Computed values

[DFT-PBEsol] tetragonal AuAgBi4 [P4/mmm, #123]: conventional cell volume = 168.8 Å³, number of formula units Z = 1
[DFT-r2SCAN] cubic LuAg2Zn [Fm-3m, #225]: volume of the unit cell (16 atoms) = 298.1 Å³
[DFT-r2SCAN] BaY2S2Se2 [Cccm]: cell volume (Z = 4) = 900.0 Å³
[PET-OMat-S (machine-learned potential)] ScHfIrCo [F-43m]: unit cell volume = 265.3 Å³, number of formula units Z = 4, volume per atom = 16.58 Å³
[DFT-PBEsol] monoclinic SnGeSi4O12 [C2, #5]: unit cell volume (36 atoms) = 489.0 Å³
[DFT-r2SCAN] tetragonal Zr4VZn3 [P4/mmm, #123]: unit-cell volume (8 atoms) = 149.4 Å³, volume per atom = 18.67 Å³
[MACE-MPA-0 (machine-learned potential)] orthorhombic RuTaO4 [Cmmm, #65]: unit cell volume = 139.5 Å³, number of atoms in the cell = 12
[PET-OMat-S (machine-learned potential)] rhombohedral Mg4CePtAg2 [R-3m, #166]: unit cell volume (hexagonal axes, 24 atoms) = 539.1 Å³, volume per atom = 22.46 Å³